r2SCAN+U predicts that Sr5Fe5O14 (space group Pmmm) has an electrons per atom (filled shells, Fe 3d) of 5.7, a band centre from the Fermi level (filled shells, Fe 3d) of -5.77 eV, an electrons per atom (filled shells, O 2p) of 5.2 and a band centre from the Fermi level (filled shells, O 2p) of -2.68 eV.

HSE06 + SOC gives electrons in CuAlTeSe (space group Cc) a Seebeck coefficient at 300 K (doping 1e+18 per cm³) of -255 μV/K, a Seebeck coefficient at 300 K (doping 1e+19 per cm³) of -96 μV/K and a Seebeck coefficient at 300 K (doping 1e+20 per cm³) of -57 μV/K.

r²SCAN gives ZnSr2O3 (space group Pnma) a longest distance from O to its first shell of neighbours of 2.015 Å.

r2SCAN+rVV10 with HSE06 band edges gives the Si_W defect in 2H-tungsten disulphide a zero phonon line (hole capture at charge -2) of 0.88 eV, a relaxation energy (hole capture at charge -2) of 0.04 eV, an emission peak if radiative (hole capture at charge -2) of 0.84 eV and an emission width at 300 K (hole capture at charge -2) of 0.11 eV.